DFT results

Mo2AlSi [P4mm]
functional: DFT-r2SCAN
unit cell volume: 57.88 Å³
number of formula units Z: 1

tetragonal GaInPAs [P-4m2, tetragonal]
functional: LAK
unit-cell volume (8 atoms): 202.3 Å³